Calculated properties

With DFT (r2SCAN), we obtain for Sc2ZnIn3 (Fmmm, #69) a hull distance of 62 meV/atom, a cohesive energy (E_coh) of 3.20 eV/atom, a Fermi-level density of states of 0.46 per eV per atom, a bare Sommerfeld coefficient of 6.54 mJ/(mol K²) and a volumetric mass density of 6.51 g/cc. With DFT (r2SCAN), we obtain for Zr2Nb4C3P3 (C2/c, #15) a hull distance of 16 meV/atom, a cohesive energy (E_coh) of 6.86 eV/atom, a Fermi-level density of states of 0.26 per eV per atom, a bare Sommerfeld coefficient of 7.2 mJ/(mol K²) and a volumetric mass density of 6.62 g/cc. With DFT (r2SCAN), we obtain for Sr2GaAl (P21/m, #11) a hull distance of 34 meV/atom, a cohesive energy (E_coh) of 2.86 eV/atom, a Fermi-level density of states of 0.78 per eV per atom, a bare Sommerfeld coefficient of 7.32 mJ/(mol K²) and a volumetric mass density of 3.47 g/cc. Calculations on V5FeRu4 (P4/mmm, #123) with DFT (r2SCAN) yield a hull distance of 55 meV/atom, a cohesive energy (E_coh) of 5.58 eV/atom, a Fermi-level density of states of 1.08 per eV per atom, a bare Sommerfeld coefficient of 25.5 mJ/(mol K²) and a volumetric mass density of 8.99 g/cc. Calculations on La2MgGa3 (Fmmm, #69) with DFT (r2SCAN) yield a hull distance of 90 meV/atom, a cohesive energy (E_coh) of 3.61 eV/atom, a Fermi-level density of states of 0.63 per eV per atom, a bare Sommerfeld coefficient of 8.88 mJ/(mol K²) and a volumetric mass density of 5.68 g/cc. Calculations on Ho3Ni6Al2 (Im-3m, #229) with DFT (r2SCAN) yield a hull distance of 0.0 meV/atom, a Fermi-level density of states of 0.53 per eV per atom, a bare Sommerfeld coefficient of 13.8 mJ/(mol K²) and a volumetric mass density of 8.71 g/cc. Calculations on AgZnBi (C2/m) with r²SCAN+rVV10 yield a hull distance of 116 meV/atom, a cohesive energy (E_coh) of 2.39 eV/atom, a Fermi-level density of states of 0.24 per eV per atom, a bare Sommerfeld coefficient of 1.71 mJ/(mol K²), a volumetric mass density of 9.53 g/cc and a formation energy per atom including spin-orbit coupling of 0.098 eV/atom. Calculations on PrNi4Cd (F-43m, #216) with DFT (r2SCAN) yield a hull distance of 12 meV/atom, a Fermi-level density of states of 0.46 per eV per atom, a bare Sommerfeld coefficient of 6.48 mJ/(mol K²), a volumetric mass density of 9.09 g/cc and a total magnetization excluding 4f moments of 0.75 μB per formula unit. Calculations on Nb2Mo8Mn (C2/m, #12) with DFT (r2SCAN) yield a hull distance of 66 meV/atom, a cohesive energy (E_coh) of 5.56 eV/atom, a Fermi-level density of states of 0.66 per eV per atom, a bare Sommerfeld coefficient of 17.2 mJ/(mol K²) and a volumetric mass density of 9.63 g/cc. Calculations on Ba2Cu6P5 (I4/mmm, #139) with DFT (r2SCAN) yield a hull distance of 30 meV/atom, a cohesive energy (E_coh) of 3.94 eV/atom, a Fermi-level density of states of 0.45 per eV per atom, a bare Sommerfeld coefficient of 13.8 mJ/(mol K²) and a volumetric mass density of 5.76 g/cc. With DFT (r2SCAN), we obtain for B2 YMg (Pm-3m, #221) a hull distance of 0.0 meV/atom, a cohesive energy (E_coh) of 3.03 eV/atom, a Fermi-level density of states of 1.20 per eV per atom, a bare Sommerfeld coefficient of 5.64 mJ/(mol K²) and a volumetric mass density of 3.39 g/cc. Calculations on Co2Zn3Ga7 (C2/c) with DFT (r2SCAN) yield a hull distance of 38 meV/atom, a cohesive energy (E_coh) of 2.90 eV/atom, a Fermi-level density of states of 0.36 per eV per atom, a bare Sommerfeld coefficient of 10.1 mJ/(mol K²) and a volumetric mass density of 6.99 g/cc.